DFT results

Calculations on tetragonal Fr2CdH4 (I4/mmm) with PBEsol yield a cell volume of 283.6 Å³ and a number of atoms in the cell of 14.

With PBE, we obtain for Zn2Sn2C3 (R3m) a cell volume (hexagonal axes, Z = 3) of 317.2 Å³.

With rev-vdW-DF2, we obtain for Co2Ga2S5 (P63/mmc) a cell volume (18 atoms) of 313.1 Å³ and a volume per atom of 17.39 Å³.

With LDA, we obtain for rhombohedral ordered Hg0.5Zn0.5S (R3m) a cell volume (hexagonal axes, 12 atoms) of 257.0 Å³.

With PBEsol, we obtain for monoclinic CdBr3 (C2) a cell volume (16 atoms) of 571.3 Å³.

With rev-vdW-DF2, we obtain for monoclinic Mo2TiSe3Te3 (Cm) a cell volume (18 atoms) of 420.0 Å³.

With r²SCAN+rVV10, we obtain for monoclinic CoGaNbS4 (P2/m) a cell volume of 480.2 Å³, a number of formula units Z of 4 and a volume per atom of 17.15 Å³.

Calculations on triclinic NiO2F (P-1) with r²SCAN+U+rVV10 yield a cell volume of 183.0 Å³ and a number of formula units Z of 4.

Calculations on orthorhombic TiHfCr (Imma) with HSE06 yield a cell volume of 199.5 Å³, a number of atoms in the cell of 12 and a volume per atom of 16.62 Å³.

Calculations on monoclinic Al4Te3O3 (Cm) with HSE06 yield a cell volume (20 atoms) of 431.0 Å³.

Calculations on hcp Cu (P63/mmc) with GFN1-xTB (tight binding) yield a cell volume (2 atoms) of 27.98 Å³.

Calculations on cubic VFeCoZn (P-43m) with PBE yield a cell volume of 186.1 Å³ and a number of formula units Z of 4.